First-principles data

Crystal	Space group	Case	Functional	Remark	Calculated band gap [eV]
1T-Se2V	-	-2% uniaxial strain parallel to [0001]	HSE06+D3(BJ)	-	0.0
edenharterite As3PbS6Tl	-	-	HSE06	-	2.4
C6H9F6NdO9	P-1	-	HSE06	4f levels left out	6.4
CsHS3	P21	-	HSE06	-	2.8
AcHI	R-3m	-	r2SCAN+rVV10	-	0.0
CdRuNi2C	P4/mmm	+3% uniaxial strain along [100]	HSE06	-	0.0
magnesium iron vanadium oxide (Mg14FeVO16)	Pmmm	-	HSE06	-	3.2
GeO8TiZr2	C222	-	HSE06	-	4.5